Simulation summary

Boltzmann equation in r2SCAN+rVV10 run on cubic MgCd₃Se₄ [No. 215] finished: proportion of κL due to wave-like phonon tunnelling at 300 K (Boltzmann equation, r2SCAN) = 3.39 %, κL anisotropy (max/min) at 300 K from the r²SCAN phonon BTE = 1.00, κ_lat along the lowest-conductivity axis (T = 300 K, BTE, r²SCAN) = 4.73 W/mK, average frequency-normalised phonon linewidth at 300 K (Boltzmann transport, r2SCAN) = 1.88 %, orientation-averaged phonon thermal conductivity at 300 K from r²SCAN Boltzmann transport calculations = 4.73 W/mK
DFT-HSE06 run on monoclinic Ni₂P₅O₁₆ [No. 13] finished: maximum absolute local magnetic moment on Ni (atomic-sphere integration) = 0.82 μ_B
r2SCAN+U run on double perovskite Sr₂CoTeO₆ finished: elastic constant C46 = -1.2 GPa
r2SCAN+rVV10 run on monoclinic La₄Sb₂N₂S [No. 12] finished: shear modulus of elasticity = 23.7 GPa, Young's modulus (Y) = 59.4 GPa, Poisson's ratio = 0.25, density = 5.84 g/cm³, bulk modulus (K) = 30.8 GPa, universal anisotropic index = 4.4
DFT-PBEsol run on orthorhombic Co₅Ni₂Ga [No. 38], neutral antisite cobalt on the nickel sublattice (CoNi) (site 1 of 2), supercell of 32 atoms finished: density of electronic states g(E) within roughly 0.4 eV on either side of the Fermi level = 1.063 states/eV per atom, degree of spin polarisation around EF = -54.09 %, M_tot per cell = 34.29 μ_B, largest local magnetic moment (spin contribution) = 1.694 μ_B
DFT-r2SCAN run on triclinic La₇Nb₃W₄O₃₀ [No. 2] finished: density-of-states mass of conduction electrons = 9.1 m₀, CB effective density of states at 300 K = 6.8e+20 cm^-3, energy difference between the first and second conduction bands = 0.00 eV, valence-band hole effective mass = 4.8 m₀, density of states effective mass of holes = 7.4 m₀, NV (300 K) = 5.1e+20 cm^-3
DFT-r2SCAN run on orthorhombic YCu₂Ga₅ [No. 71] finished: enthalpy of formation = -0.30 eV per atom
DFT-r2SCAN run on orthorhombic CaIrZn₃ [No. 63] finished: ρλ product along the least favorable axis = 17.3 ×10⁻¹⁶ Ω m²